DFT results

1. tantalum vanadium nitride (Ta$_{2}$VN$_{3}$) [Amm2]: PBEsol+DMFT Sommerfeld parameter γ 0.936 mJ/(mol K²)
2. Mg-Ni-Ag compound Mg$_{2}$NiAg [P4/mmm]: PBEsol+DMFT Sommerfeld parameter γ 4.944 mJ/(mol K²)
3. Ni-Cu-Co compound Ni$_{3}$Cu$_{2}$Co$_{2}$ [C2/m]: PBEsol+DMFT Sommerfeld parameter γ 115.85 mJ/(mol K²)
4. La-Ti-Ir compound LaTi$_{2}$Ir$_{3}$ [P4/mmm]: PBEsol+DMFT Sommerfeld parameter γ 4.062 mJ/(mol K²)